[DFT-r2SCAN] tetragonal ScLaGe (I4/mmm, tetragonal), V_Ge[0] center, at the Ge-rich extreme: formation energy = 3.46 eV
[DFT-r2SCAN] NiCo4VS8 (R3m), neutral Ni vacancy, Ni-rich: formation energy = 0.82 eV
[DFT-r2SCAN] GaIn5TeSe5, Te_Se[0] center (site 2 of 5) in a sheet, 36-site supercell, all Δμ = 0 relative to the elemental phases: formation energy = 0.34 eV
[r2SCAN+rVV10] tetragonal Ta2Te (P4/nmm, tetragonal), V_Ta[0] center, Ta-rich chemical potential, lattice site 2c, frac. coords. [0.25, 0.25, 0.79]: formation energy = 1.34 eV
[DFT-r2SCAN] orthorhombic IrHfGe (Pnma, orthorhombic), V_Ir[0] center, 24-site supercell, all Δμ = 0 relative to the elemental phases: formation energy = 1.99 eV
[DFT-r2SCAN] monoclinic CoZr2Si2 (C2/m, monoclinic), V_Zr[0] center, Zr-rich chemical potentials, position 4i, (x, y, z) = (0.0, 0, 0.17): formation energy = 4.06 eV
[DFT-r2SCAN] tetragonal BiTb2O2 (I4/mmm, tetragonal), V_Tb[0] center, at the Tb-rich extreme: formation energy = 7.20 eV
[SOGGA11] orthorhombic PtCuCaO4 (Imma, orthorhombic), V_Pt[0] center, 28-site supercell, all Δμ = 0 relative to the elemental phases: formation energy = 2.64 eV
[DFT-PBEsol] orthorhombic Ga6Fe6Y (Immm, orthorhombic), Y_Fe[0] center (site 1 of 2), 26-site supercell, all Δμ = 0 relative to the elemental phases: formation energy = 2.51 eV
[DFT-r2SCAN] monoclinic Sn2Cd2As3Sb (C2, monoclinic), Sn_Sb[0] center, 32-site supercell, all Δμ = 0 relative to the elemental phases: formation energy = 0.87 eV
[SevenNet-l3i5 (machine-learned potential)] tetragonal Al3Au4La2Si (P-4m2, tetragonal), V_Au[0] center (site 1 of 3), 30-site supercell, all Δμ = 0 relative to the elemental phases: formation energy = 1.48 eV
[DFT-r2SCAN] orthorhombic AlTi3O (Cmcm, orthorhombic), V_Al[0] center, 30-site supercell, all Δμ = 0 relative to the elemental phases: formation energy = 3.01 eV
[MACE-MPA-0 (machine-learned potential)] trigonal Pt2SSe3 (P3m1, trigonal), S_i[0] center, 24-site supercell, all Δμ = 0 relative to the elemental phases (remark: doubtful: it includes the strain energy of another functional's geometry): formation energy = 2.10 eV
[r2SCAN+D3(BJ)-ATM] hexagonal AlCu2Hf (P6_3/mmc, hexagonal), V_Cu[0] center, 32-site supercell, all Δμ = 0 relative to the elemental phases: formation energy = 1.45 eV
[DFT-r2SCAN] orthorhombic Rh6MnMg5 (Cmmm, orthorhombic), V_Mn[0] center, at the Mn-rich extreme (remark: ends as Rh on Mn's site beside a vacancy of Rh): formation energy = 2.56 eV
[DFT-r2SCAN] CuAl2-type Ta2Ni (I4/mcm), neutral Ta vacancy, Ta-rich (remark: ends as Ni on Ta's site beside a vacancy of Ni): formation energy = 3.33 eV